Simulation summary

With DFT (PBE), we obtain for C₂TlV (space group R3m, rhombohedral) a cell volume V (hexagonal axes, 12 atoms) of 177.2 Å³.
Calculations on F₆GeSn₂ (space group P-1, triclinic) with DFT (r2SCAN) yield a cell volume V (Z = 2) of 319.3 Å³.
Calculations on Cd₃Mg₂S₂Se₃ (space group Cm, monoclinic) with DFT (PBEsol) yield a volume of the unit cell (20 atoms) of 516.6 Å³.
With DFT (r2SCAN), we obtain for Sc₃Th₅ (space group P4/mmm, tetragonal) a unit-cell volume of 237.1 Å³, a number of atoms in the cell of 8 and a volume per atom of 29.64 Å³.
With SevenNet-0 (machine-learned potential), we obtain for CV₂Zr (space group Cmcm, orthorhombic) (remark: doubtful: it relaxed to a cell whose proportions differ from the given one's by over 8%) a unit cell volume of 213.7 Å³, a number of atoms in the cell of 16 and a volume per atom of 13.35 Å³.
Calculations on Ba₄GeO₃ (space group Cmcm, orthorhombic) with DFT (r2SCAN) yield a unit-cell volume (32 atoms) of 776.3 Å³ and a volume per atom of 24.26 Å³.
With DFT (r2SCAN), we obtain for K₂O₈Se₂Sr (space group R-3m, rhombohedral) a cell volume (hexagonal axes) of 589.3 Å³ and a number of atoms in the cell of 39.
Calculations on CaIn2TiO6 (space group Ibca) with DFT (r2SCAN) yield a unit cell volume of 1013 Å³ and a number of formula units Z of 8.
Calculations on CdCu₄MgO₆ (space group Pmm2, orthorhombic) with HSE03 yield a volume of the unit cell (12 atoms) of 131.3 Å³.
Calculations on Cl₂Mn₂O (space group I-4m2, tetragonal) with r²SCAN+U yield a unit-cell volume of 209.3 Å³ and a number of atoms in the cell of 10.
With DFT (LDA), we obtain for BaCO₃ (barium carbonate) (space group R32, rhombohedral) a volume of the unit cell (hexagonal axes) of 238.1 Å³ and a number of atoms in the cell of 15.
Calculations on AlCaPdSi₂ (space group I-4m2, tetragonal) with AM05 yield a unit cell volume (10 atoms) of 173.0 Å³.
With DFT (r2SCAN), we obtain for Fe₂C (diiron carbide) (space group Pnnm, orthorhombic) a unit-cell volume of 56.76 Å³ and a number of atoms in the cell of 6.
Calculations on trigonal barium silicide with r²SCAN+D3(BJ) yield a unit cell volume (Z = 1) of 75.75 Å³.
With DFT (LDA), we obtain for Pb₂InNbO₆ (PIN) (space group Amm2, orthorhombic) a conventional cell volume of 277.4 Å³ and a number of atoms in the cell of 20.
Calculations on Cd₃NaSn (space group I4/mmm, tetragonal) with DFT (r2SCAN) yield a unit cell volume (20 atoms) of 494.6 Å³.
With PET-OMat-S (machine-learned potential), we obtain for Al₂Ga₂Mg (space group I4/mmm, tetragonal) a unit cell volume (10 atoms) of 193.0 Å³ and a volume per atom of 19.30 Å³.
Calculations on MoB2O6 (space group C2) with DFT (r2SCAN) yield a unit cell volume (18 atoms) of 194.0 Å³.
Calculations on Cd₆Mg₂SSe₄Te₃ (space group Cm, monoclinic) with DFT (PBEsol) yield a volume of the conventional unit cell of 938.0 Å³, a number of formula units Z of 2 and a volume per atom of 29.31 Å³.
Calculations on Ag₂BrCl (space group R-3m, rhombohedral) with GFN1-xTB (tight binding) yield a conventional cell volume (hexagonal axes) of 280.6 Å³ and a number of formula units Z of 3.
Calculations on Ba₂CaHf₃O₉ (space group P-3m1, trigonal) with DFT (r2SCAN) yield a unit cell volume (Z = 1) of 213.8 Å³ and a volume per atom of 14.25 Å³.
Calculations on Bi₂Ga₄InN₃ (space group R3m, rhombohedral) with DFT (PBEsol) yield a volume of the conventional unit cell (hexagonal axes, Z = 3) of 546.2 Å³.
Calculations on AsBNb₃ (space group Cmcm, orthorhombic) with DFT (r2SCAN) yield a cell volume V (20 atoms) of 304.2 Å³.
With DFT (r2SCAN), we obtain for Ge₃S₆Se₂Sn (space group P1, triclinic) a cell volume V of 317.3 Å³ and a number of atoms in the cell of 12.